Calculated properties

crystal & symmetry & functional & result \\
\hline
rock-salt CaS & - & r2SCAN+rVV10 & volume of the conventional unit cell (8 atoms) 182.7 Å³; volume per atom 22.84 Å³ \\
WTa$_{27}$ZnSi$_8$N$_{40}$ & No. 160 & r2SCAN & volume of the conventional unit cell (hexagonal axes, Z = 3) 2497 Å³ \\
Cr7Ge & C2/m & r2SCAN & volume of the conventional unit cell (Z = 2) 214.9 Å³ \\
GaAs & - & PBE & volume of the conventional unit cell 193.9 Å³; number of formula units Z 4 \\
Nb$_4$FeTe$_4$ & No. 55 & r2SCAN+rVV10 & volume of the conventional unit cell (Z = 4) 937.1 Å³; volume per atom 26.03 Å³ \\
In$_3$AgHf$_4$ & No. 139 & r2SCAN & volume of the conventional unit cell 332.8 Å³; number of formula units Z 2 \\
ScO2 & P-1 & PET-MAD-S 1.6 (machine-learned potential) & volume of the conventional unit cell (Z = 3) 98.67 Å³ \\
AlNiFe$_2$ & No. 131 & PBE & volume of the conventional unit cell (8 atoms) 94.16 Å³; volume per atom 11.77 Å³ \\